Simulation summary

Calculations on electrons in low-cristobalite AlPO4 in C2221 with r2SCAN+SOC yield a thermopower S with 1e+18 carriers/cm³ at 600 K of -506 μV/K, a thermopower S with 1e+19 carriers/cm³ at 600 K of -310 μV/K and a thermopower S with 1e+20 carriers/cm³ at 600 K of -133 μV/K.
With HSE06+SOC, we obtain for hole-type charge carriers in RbPO2F2 in Pnma (remark: The holes are so heavy that they may hop rather than move in bands, which the calculation assumes) a thermopower S with 1e+18 carriers/cm³ at 600 K of 810 μV/K, a thermopower S with 1e+19 carriers/cm³ at 600 K of 611 μV/K, a thermopower S with 1e+20 carriers/cm³ at 600 K of 413 μV/K and a thermopower S with 1e+21 carriers/cm³ at 600 K of 211 μV/K.
Calculations on electrons in W3Te2Se4 in P-6m2 with r2SCAN+SOC (remark: The undoped crystal's own electrons and holes change the coefficient by 10 μV/K or more up to 10¹⁸ per cm³ at 600 K and up to 10¹⁹ at 900 K, and the second set's often at heavier doping and lower temperature too. Those values hang on the gap, and on giving electrons and holes the same relaxation time. r2SCAN usually makes a gap too narrow. HSE06 gives these bands a gap of 0.77 eV) yield a thermopower S with 1e+18 carriers/cm³ at 600 K of -512 μV/K, a thermopower S with 1e+19 carriers/cm³ at 600 K of -410 μV/K, a thermopower S with 1e+20 carriers/cm³ at 600 K of -219 μV/K and a thermopower S with 1e+21 carriers/cm³ at 600 K of -83 μV/K.
Calculations on electron carriers in mixed-valence perovskite CsAuCl3 with r2SCAN+SOC (remark: The undoped crystal's own electrons and holes change the coefficient by 10 μV/K or more up to 10¹⁸ per cm³ at 600 K and up to 10¹⁹ at 900 K, and the second set's often at heavier doping and lower temperature too. Those values hang on the gap, and on giving electrons and holes the same relaxation time. r2SCAN usually makes a gap too narrow. HSE06 gives these bands a gap of 0.94 eV) yield a thermopower S with 1e+18 carriers/cm³ at 600 K of -364 μV/K, a thermopower S with 1e+19 carriers/cm³ at 600 K of -379 μV/K, a thermopower S with 1e+20 carriers/cm³ at 600 K of -187 μV/K and a thermopower S with 1e+21 carriers/cm³ at 600 K of -38 μV/K.
Calculations on hole-type charge carriers in ZrGeO4 in I41/amd with r2SCAN+SOC yield a thermopower S with 1e+18 carriers/cm³ at 600 K of 806 μV/K, a thermopower S with 1e+19 carriers/cm³ at 600 K of 608 μV/K, a thermopower S with 1e+20 carriers/cm³ at 600 K of 411 μV/K and a thermopower S with 1e+21 carriers/cm³ at 600 K of 222 μV/K.
Calculations on electrons in Cs2UO2Cl4 in C2/m with r2SCAN+SOC (remark: The electrons are so heavy that they may hop rather than move in bands, which the calculation assumes) yield a thermopower S with 1e+18 carriers/cm³ at 600 K of -784 μV/K, a thermopower S with 1e+19 carriers/cm³ at 600 K of -586 μV/K, a thermopower S with 1e+20 carriers/cm³ at 600 K of -387 μV/K and a thermopower S with 1e+21 carriers/cm³ at 600 K of -181 μV/K.
Calculations on electrons in TbBi in Fm-3m with r2SCAN+SOC (remark: The undoped crystal's own electrons and holes change the coefficient by 10 μV/K or more up to 10²¹ per cm³ at 300 K, up to 10²¹ at 600 K and up to 10²¹ at 900 K, and the second set's often at heavier doping and lower temperature too. Those values hang on the overlap, and on giving electrons and holes the same relaxation time. r2SCAN can close a real gap. In the DFT code and without spin-orbit coupling, HSE06 gives these bands no gap) yield a thermopower S with 1e+18 carriers/cm³ at 600 K of -13 μV/K, a thermopower S with 1e+19 carriers/cm³ at 600 K of -13 μV/K, a thermopower S with 1e+20 carriers/cm³ at 600 K of -13 μV/K and a thermopower S with 1e+21 carriers/cm³ at 600 K of -17 μV/K.
Calculations on hole-type charge carriers in ordered Hf0.875Zr0.125O2 in P1 with r2SCAN+SOC yield a thermopower S with 1e+18 carriers/cm³ at 600 K of 758 μV/K, a thermopower S with 1e+19 carriers/cm³ at 600 K of 560 μV/K, a thermopower S with 1e+20 carriers/cm³ at 600 K of 364 μV/K and a thermopower S with 1e+21 carriers/cm³ at 600 K of 184 μV/K.
Calculations on hole-type charge carriers in orthorhombic BaNi2P4 with r2SCAN+SOC (remark: The undoped crystal's own electrons and holes change the coefficient by 10 μV/K or more up to 10²¹ per cm³ at 300 K, up to 10²¹ at 600 K and up to 10²¹ at 900 K, and the second set's often at heavier doping and lower temperature too. Those values hang on the overlap, and on giving electrons and holes the same relaxation time. r2SCAN can close a real gap. HSE06 gives these bands no gap) yield a thermopower S with 1e+18 carriers/cm³ at 600 K of 12 μV/K, a thermopower S with 1e+19 carriers/cm³ at 600 K of 12 μV/K, a thermopower S with 1e+20 carriers/cm³ at 600 K of 12 μV/K and a thermopower S with 1e+21 carriers/cm³ at 600 K of 13 μV/K.
With r2SCAN+SOC, we obtain for hole-type charge carriers in AgPN2 in I-42d a thermopower S with 1e+18 carriers/cm³ at 600 K of 761 μV/K, a thermopower S with 1e+19 carriers/cm³ at 600 K of 563 μV/K, a thermopower S with 1e+20 carriers/cm³ at 600 K of 368 μV/K and a thermopower S with 1e+21 carriers/cm³ at 600 K of 198 μV/K.
With HSE06+SOC, we obtain for electrons in Ba8PtSi2O14 in C2/m a thermopower S with 1e+18 carriers/cm³ at 600 K of -727 μV/K, a thermopower S with 1e+19 carriers/cm³ at 600 K of -529 μV/K, a thermopower S with 1e+20 carriers/cm³ at 600 K of -329 μV/K and a thermopower S with 1e+21 carriers/cm³ at 600 K of -116 μV/K.
With HSE06+SOC, we obtain for electron carriers in WTeO6 in R-3 a thermopower S with 1e+18 carriers/cm³ at 600 K of -610 μV/K, a thermopower S with 1e+19 carriers/cm³ at 600 K of -412 μV/K, a thermopower S with 1e+20 carriers/cm³ at 600 K of -221 μV/K and a thermopower S with 1e+21 carriers/cm³ at 600 K of -75 μV/K.